First-principles data

With r2SCAN, we obtain for W₂CoPt₈ (C2/m) a resistivity–mean free path product along the worst axis of 18.6 ×10⁻¹⁶ Ω m² and a transport spin polarization of 12 %.
With r2SCAN, we obtain for SrAl₂Si₂ (P6₃/mmc) (remark: metallic, and in good metals electrons carry most of the heat) a bulk-to-shear modulus ratio of 1.62, a compressional wave velocity of 6.30 km/s, a shear wave velocity of 3.66 km/s, a Debye velocity of 4.06 km/s, a Debye temperature θ_D of 428 K and an amorphous limit of the lattice thermal conductivity of 0.95 W m-1 K-1.
With r2SCAN+rVV10, we obtain for C₈H₈CuN₂O₆ (P2₁/c) a C46 of 1.9 GPa.
Calculations on Ti₃MoIn₂ (P4/mmm) with HISS yield a D(E) averaged from about 0.2 eV below to about 0.2 eV above E_F of 0.397 states/eV per atom.
With PBEsol, we obtain for the (010) surface of Y6ZnSe5 (C2/m) (18.2 Å film) a D(E) averaged from about 0.2 eV below to about 0.2 eV above E_F of 0.415 states/eV per atom.
With HSE06, we obtain for the (110) quadruple perovskite SrCu₃Sn₄O₁₂ surface (terminated by 2 O, with O beneath, from the bulk band edges) a surface ionization potential (IP) of 7.4 eV.
Calculations on Ba₄YFe₃O₁₂ (P-1) with r2SCAN+U yield an energy above the convex hull of 9 meV atom⁻¹ and a density of 5.85 g/cc.
Calculations on La₂Ni₂Sn₃ (Cmcm) with r2SCAN yield an interband ε_2 averaged over 800–2500 nm of 29.
Calculations on Cu₃CdTi₄O₁₂ (Im-3) with LDA (remark: in its own antiferromagnetic order) yield a net magnetization of 0.0 μB/atom.
Calculations on Pd3RhSe8 (R-3m) with r2SCAN+rVV10 yield an unscreened plasma energy of the conduction electrons of 2.24 eV, a smallest principal value of unscreened ħω_p of 1.73 eV, an energy of the lowest plasmon mode of 19.93 eV, a solar energy absorption of an opaque layer of 50 %, a T_lum (film thickness 10 nm) of 24 % and an energy width ΔE of the hyperbolic window of 0.00 eV.
Calculations on HfRuRhIn (F-43m) with r2SCAN yield a compression modulus of 199 GPa.
With r2SCAN, we obtain for Y₂O₂(CO₃) (Cmcm) an average Y Bader charge of 2.27 e, an average C Bader charge of 2.38 e and an average O Bader charge of -1.38 e.
Calculations on a fluorine-for-oxygen substitution (F(O)) in α-PbO (P4/nmm) with HSE06 (remark: further charges may be stable) yield a (1+/0) level relative to the valence band maximum of 1.94 eV and a (1+/0) level's depth below the conduction band minimum of 0.02 eV.
Calculations on the (11-20) HgZn₄S₃Te₂ surface (R3m) (6.1 Å thick) with HSE06 yield an E_vac − E_CBM of 3.6 eV.
Calculations on interstitial F in Ag2PO3F (C2/c) with r2SCAN with HSE06 band edges (remark: further charges may be stable) yield a (0/1-) level relative to the valence band maximum of 1.47 eV and a (0/1-) level's depth below the conduction band minimum of 1.21 eV.
Calculations on Sr2VCl6 (P21/c) with r2SCAN+U yield a compression modulus of 29 GPa.
With r2SCAN, we obtain for MgPt₂Zn₂Ga₂ (R-3m) a density of states at the Fermi level of 0.21 per eV per atom.
Calculations on SrLa2ZnO5 (I4/mcm) with r2SCAN yield an average Sr Bader charge of 1.63 e, an average La Bader charge of 2.06 e, an average Zn Bader charge of 1.20 e and an average O Bader charge of -1.39 e.
Calculations on orthorhombic YBO₃(100) grown on hexagonal MoSe₂(0001) with r2SCAN+rVV10 with HSE06 band edges yield a valence band step from MoSe₂ to YBO₃ of -1.65 eV and a conduction band step from MoSe₂ to YBO₃ of 4.07 eV.
Calculations on Ag₂InAsS₄ (P1) with r2SCAN yield a largest thickness-shear coupling k² of 42.2 %, a maximum clamped-film piezoelectric constant e_31,f of 1.72 C/m2 and a largest energy harvesting figure of merit e_31,f²/ε of 13.0 GPa.
Calculations on the (010) PbYBiZrO₆ surface (P-1) with r2SCAN+rVV10 yield a surface energy of 0.2 J/m².
With r2SCAN, we obtain for Ni₅GeP (P4/mmm) an interband imaginary permittivity ε″ at 3 eV of 8.3 and an interband imaginary permittivity ε″ at 5 eV of 7.5.
With r2SCAN+U, we obtain for BiCrGeO₅ (P-1) a T_N of 19 K, a mean-field critical temperature of 28 K, a Curie-Weiss temperature θ_CW of -10 K, an energy width of the spin-wave spectrum of 5.7 meV, a speed of the fastest magnons of 1.9 km/s and a spin-wave velocity along the slowest direction of 1.1 km/s.
Calculations on a-Zn–Mg–O (35 at.% Zn, 15 at.% Mg and 50 at.% O) with r2SCAN+rVV10 (remark: a learned potential made the glass) yield a density of 4.710 g/cc, a Young's modulus E of 95.067 GPa, an avg. CN of cations of 4.097, an avg. bond length of 1.979 Å and an E_form of -1.897 eV per atom.
With r2SCAN+rVV10, we obtain for VOCl3 (Pnma) a compression modulus of 9 GPa.
With r2SCAN, we obtain for Zr₃Ti₁₃ (Amm2) a C44 of 42.6 GPa, a C55 of 43.5 GPa and a C66 of 44.6 GPa.
With r2SCAN with HSE06 band edges, we obtain for interstitial H in diamond cubic Si (Fd-3m) (remark: further charges may be stable) a (1+/1-) level relative to the valence band maximum of 0.84 eV and a (1+/1-) level's depth below the conduction band minimum of 0.31 eV.
With r2SCAN+rVV10, we obtain for NaCl-type GdSb an unscreened plasma energy of the conduction electrons of 1.95 eV, an energy of the lowest plasmon mode of 14.99 eV, a solar energy absorption of an opaque layer of 59 %, a T_lum (film thickness 10 nm) of 36 % and an interband ε_2 averaged over 800–2500 nm of 11.
With HSE06, we obtain for IrBr2Cl (C2/m) a calculated energy band gap of an isolated layer of 3.19 eV.
Calculations on the (001) BaPd₂Bi₂ surface (P2₁/m) (Pd-terminated, with 2 Bi beneath) with r2SCAN+rVV10 yield a WF of 4.5 eV.
With r2SCAN, we obtain for Ba₃Ag₂Ga₄ (C2/m) an interband imaginary permittivity ε″ at 0.5 eV of 58, an interband imaginary permittivity ε″ at 0.75 eV of 42, an interband imaginary permittivity ε″ at 1 eV of 27, an interband imaginary permittivity ε″ at 1.25 eV of 24, an interband imaginary permittivity ε″ at 1.5 eV of 17 and an interband imaginary permittivity ε″ at 2 eV of 9.9.
With PET-OMAD-S (machine-learned potential), we obtain for MgCuAl (Cmcm) a lowest zone-centre optic mode frequency (negative when imaginary) of 113.0 1/cm.